DFT results

r²SCAN+rVV10 run on Cu2MgSiSe4 (Pmn21) finished: net magnetic moment = 0.00 μB per formula unit